Simulation summary

Compound	Symmetry	Case	Method	Remark	Result
AuPd₂Ca₂	No. 15	-	r2SCAN meta-GGA	-	colour CIELAB (L*) 76; colour CIELAB (a*) 4; colour CIELAB (b*) 2; colour CIELAB (C*) 4
Na2HfGeSe4	P2/m	-	HSE06 hybrid DFT	-	calculated band gap 0.9 eV
MgCr2Te4	Fd-3m	-	r2SCAN+rVV10	-	mean on site force constant (Mg) 82 N/m; mean on site force constant (Cr) 139 N/m; mean on site force constant (Te) 110 N/m
ScInCrF6	C2	-	r2SCAN+U	-	net magnetic moment 0.4 μB/atom
TiSrO₃	No. 99	neutral missing O atom, O-rich growth, Wyckoff site 1b at x = 0.5, y = 0.5, z = 0.02	r2SCAN meta-GGA	-	unrelaxed formation energy 6.51 eV; change of net moment 0.0 μB
Li₃Na₃TePo₂	No. 44	uniaxial [001] strain of +1.5%	mTASK	-	calculated smallest direct gap 4.679 eV
AlB₁₂C₂	No. 8	-	r2SCAN and HSE06	-	elastic constant (C46) 31.3 GPa
HgMg₂S₃	No. 43	missing Mg atom, 8a (0, 0, 0), allowed μ_i giving the lowest defect ΔH_f	r2SCAN with HSE06 band edges	further charges may be stable	formation energy with Fermi level at valence band top (charge +4) -0.94 eV; formation energy with Fermi level at valence band top (charge +3) -0.30 eV; formation energy with Fermi level at valence band top (charge +2) 0.00 eV; formation energy with Fermi level at valence band top (charge +1) 1.25 eV; formation energy with Fermi level at valence band top (charge 0) 2.03 eV; formation energy with Fermi level at valence band top (charge -2) 4.94 eV
GaZnON	No. 26	300 K	r2SCAN meta-GGA	-	lattice thermal conductivity (a) 40 W/(m K); lattice thermal conductivity (b) 34 W/(m K); lattice thermal conductivity (c) 39 W/(m K)
HfMn₂Te₄	No. 12	-	r2SCAN+rVV10	-	energy above hull 57 meV/atom; cohesive energy 4.06 eV/atom; density 7.06 g/cm³; formation energy with spin-orbit coupling -0.681 eV/atom
AlGeSe	No. 166	-	r2SCAN+SOC	The undoped crystal's own electrons and holes change the coefficient by 10 μV/K or more up to 10¹⁸ per cm³ at 900 K, and the second set's often at heavier doping and lower temperature too. Those values hang on the gap, and on giving electrons and holes the same relaxation time. r2SCAN usually makes a gap too narrow. HSE06 gives these bands a gap of 1.27 eV	undoped carriers of each sign (600 K) 3.9e+15 per cm³; undoped carriers of each sign (900 K) 2e+17 per cm³
CdMgTiSe4	I-4	-	r2SCAN meta-GGA	-	formation energy -1.1 eV/atom
Sn₂KCsO₃ (0001) surface	No. 166	-	r2SCAN+rVV10	the crystal distorts in a learned potential	surface semilocal electron affinity 1.24 eV; surface semilocal ionisation energy 2.47 eV
As2O5	P212121	O vacancy, site 4a at 0.1 0.32 0.54, in equilibrium with the phases into which the crystal would decompose	r2SCAN with HSE06 band edges	-	formation energy with Fermi level in mid gap 0.84 eV
Mg₂Cd₄STe₅	No. 156	-	r2SCAN meta-GGA	-	lowest optical phonon at the zone centre (negative if imaginary) 19.49 cm⁻¹; mean electronic relative permittivity 6.349; long-wavelength refractive index (mean over directions) 2.520
GaNi₂LaSi	No. 129	-	r2SCAN meta-GGA	-	mean Bader charge (La) 1.53 e; mean Bader charge (Ni) -0.61 e; mean Bader charge (Ga) -0.10 e; mean Bader charge (Si) -0.20 e
Ti3W2O12	Pbcn	-	r2SCAN meta-GGA	-	elastic constant (C11) 74.3 GPa; elastic constant (C12) 27.7 GPa; elastic constant (C13) 29.2 GPa; elastic constant (C22) 135 GPa; elastic constant (C23) 71.8 GPa; elastic constant (C33) 132 GPa
RuPrSi	No. 129	-	r2SCAN meta-GGA	-	states at the Fermi level 0.65 per eV per atom
Ga₂La₄Ge₅	No. 10	-	r2SCAN meta-GGA	-	shear modulus 48.7 GPa; Young's modulus 119 GPa; Poisson ratio 0.22; density 6.52 g/cm³; hydrostatic bulk modulus 71.9 GPa; universal anisotropy index 0.17
Zn₅TaTi₆	No. 71	-	r2SCAN meta-GGA	-	plasma frequency 1.78 eV; rms Fermi velocity 1.65 ×10⁵ m/s; resistivity times mean free path 27.4 ×10⁻¹⁶ Ω m²; lowest plasma frequency 1.70 eV; highest plasma frequency 1.83 eV; resistivity times mean free path along best axis 25.3 ×10⁻¹⁶ Ω m²
Ni₇Co	No. 225	-	DFT (PBEsol)	-	net magnetic moment 0.7 μB/atom
InSrBa	No. 216	-	HISS	without LO-TO splitting	highest zone-center phonon frequency 91 cm-1
SrCaSTe	No. 160	-	RPA@r2SCAN	-	formation energy -2.2 eV/atom
RhNi₄Zr	No. 216	-	r2SCAN+SOC	-	spin magnetisation 0.29 T
BaSnO3/LaScO3 on Sr0.5Pb0.5HfO3(001)	-	-	a dielectric-dependent hybrid+SOC	-	hole barrier from the first layer into the second -0.452 eV; calculated first layer's gap 3.194 eV; calculated second layer's gap 6.111 eV
AlInCu₂Se₃S	No. 1	300 K	r2SCAN meta-GGA	-	lattice thermal conductivity (a) 4.9 W/(m K); lattice thermal conductivity (b) 4.8 W/(m K); lattice thermal conductivity (c) 4.9 W/(m K)
Pd2SbPo	P-6m2	-	r2SCAN+rVV10	-	net magnetic moment 0.0 μB/atom
NiS₂O₆F₂	No. 147	-	r2SCAN+U+rVV10	-	electron density of states mass 28 m_e; effective density of conduction states at 300 K 3.7e+21 per cm³; distance to the next conduction band of its spin 0.00 eV; distance to the conduction bottom of the other spin 1.58 eV; hole mass 3.0 m_e; hole density of states mass 8.1 m_e
TiRbBr₃ (010) surface	No. 2	top layer RbBr, then 2 Br, from the bulk band edges	r2SCAN+U+rVV10	-	surface electron affinity 2.0 eV
L12 GaFe₃	No. 221	-	r2SCAN meta-GGA	-	interband ε2 (3 eV) 14; interband ε2 (5 eV) 6.6
CrLiRbO₄	No. 159	holes	r2SCAN+SOC	-	Seebeck coefficient at 900 K (doping 1e+18 per cm³) 852 μV/K; Seebeck coefficient at 900 K (doping 1e+19 per cm³) 654 μV/K; Seebeck coefficient at 900 K (doping 1e+20 per cm³) 455 μV/K; Seebeck coefficient at 900 K (doping 1e+21 per cm³) 256 μV/K
AmEr₃S₆	No. 11	-	r2SCAN meta-GGA	-	electrons per atom (filled shells, Er 5d) 1.8; electrons per atom (filled shells, Am 6d) 1.9; electrons per atom (filled shells, Am 5f) 6.4; band centre from the valence band top (filled shells, Am 5f) -0.90 eV; electrons per atom (filled shells, S 3p) 4.7; band centre from the valence band top (filled shells, S 3p) -2.40 eV